DFT results

the Nb5Ba2O9(100) surface (space group P4/mmm, no. 123) was studied in DFT (r2SCAN), where its E_surf equals 1.3 J/m².

Within DFT (r2SCAN), Zn9Cu4Sr (space group I4/mcm, no. 140) is found to have a magnitude of e²qQ/h at the Cu site of 5.00 MHz and a highest ν_NQR(Cu) of 2.70 MHz.

NbZr4N4 (space group I4/m, no. 87) was studied in DFT (r2SCAN), where its Zr–N nearest-neighbor distance equals 2.22 angstrom and its Nb–N nearest-neighbor distance equals 2.24 angstrom.

Within DFT (r2SCAN), AlInCu2Ni2Ti2 (space group P-4m2, no. 115) is found to have a mean Bader charge on titanium atoms of 1.36 e, a mean Bader charge on nickel atoms of -1.24 e, a mean Bader charge on copper atoms of -0.86 e, a mean Bader charge on indium atoms of -0.04 e and a mean Bader charge on aluminum atoms of 1.53 e.

Within r²SCAN+rVV10, Rb2Ge3P3 (space group C2/m, no. 12) is found to have an average Bader volume per Rb atom of 28.7 Å3, an average Bader volume per Ge atom of 21.7 Å3 and an average Bader volume per P atom of 30.9 Å3.

TlW6Ta13 (space group P4/nmm, no. 129) was studied in r²SCAN+rVV10, where its net spin moment equals 0.0 Bohr magnetons per atom.

Mg3BeSTe3 (space group R3m) was studied in TM, where its volume per atom equals 27 A^3/atom.

CrAuCuO5 (space group I4/mmm, no. 139) was studied in r²SCAN+U, where its E_f equals -0.8 eV per atom.

Within DFT (r2SCAN), Sn2In12Mg5 (space group C2/m, no. 12) is found to have an In-5s N(E_F) per eV per In atom of 0.13, an In-5p N(E_F) per eV per In atom of 0.34, a Sn-5s N(E_F) per eV per Sn atom of 0.079 and a Sn-5p N(E_F) per eV per Sn atom of 0.44.

A missing F atom (Va_F) in V3Ba5O12F (space group P63/m, no. 176) was studied in DD-RSH-CAM, where its charge-state transition level (+/0) referenced to the VBM equals 6.04 eV, its charge-state transition level (+/0) under the CBM equals 1.88 eV, its charge-state transition level (0/−) referenced to the VBM equals 6.31 eV and its charge-state transition level (0/−) under the CBM equals 1.61 eV.

Within DFT (r2SCAN), CaLiOCl (space group P63mc, no. 186) is found to have an E_f of -2.6 eV per atom.

Ca3As2P (space group P-62m) was studied in r²SCAN+rVV10, where its phonon thermal conductivity κ_ph in the direction where it is highest, from the Boltzmann equation with r2SCAN at 300 K equals 5.29 W/(m K).

Within DFT (r2SCAN), Th2Pd2In (space group P4/mbm) is found to have a shear elastic modulus of 34.0 GPa, a tensile modulus of 92.2 GPa, a ν of 0.36, a calculated density of 10.9 g/cm³, a bulk modulus (K) of 107 GPa and a universal elastic anisotropy index of 0.23.

Within DFT (r2SCAN), the Co4Ge3As(010) surface (space group Pmn21, no. 31) is found to have an E_surf of 1.9 J/m².

Within DFT (r2SCAN), a neutral missing Sn atom (V_Sn) in dolomite-type MgSnB2O6 (Sn-rich) is found to have a defect formation energy without geometry optimisation of 13.02 eV.

Within HSE06 with spin–orbit coupling, valence-band holes in Ca2BaTe3 (space group P-3m1, no. 164) is found to have a Seebeck coefficient α for a doping density of 1e+18/cm³ at 300 K of 415 uV/K, a Seebeck coefficient α for a doping density of 1e+19/cm³ at 300 K of 233 uV/K and a Seebeck coefficient α for a doping density of 1e+20/cm³ at 300 K of 96 uV/K.